r2SCAN+U predicts that V(PO$_{4}$)F (space group C2/c) (T = 600 K) has a lattice thermal conductivity (a) of 6.0 W/(m K), a lattice thermal conductivity (b) of 2.6 W/(m K) and a lattice thermal conductivity (c) of 5.4 W/(m K). DFT-r2SCAN predicts that PdNb2O6 (space group C2/c) (at 300 K) has a lattice thermal conductivity of 5.9 W/(m K), an isotopically pure lattice thermal conductivity of 5.9 W/(m K), a lattice thermal conductivity in 100 nm grains of 4.1 W/(m K), a lattice thermal diffusivity of 2.4 mm²/s, an isochoric heat capacity of 2.41 MJ/(m³ K) and a heat capacity weighted anharmonic linewidth percent of frequency of 1.9.